At the an optimally tuned hybrid (PBE-based, with a spin-orbit correction) level, Mg2CdZn2Te5 (C2) shows a computed direct–fundamental bandgap difference (optimally tuned hybrid functional) of 0.00 eV.